First-principles data

Formula	Space group	System	Functional	Magnetization M [μ_B/atom]
Ra2EuWO6	Fm-3m	-	r²SCAN	0.70
MnRhCl6	C2	UUD spin structure	r2SCAN+rVV10	0.17
Mg5MnSb4	P3m1	-	r2SCAN+rVV10	0.00
Nb3Al2C2	P-6m2	-	r²SCAN	0.00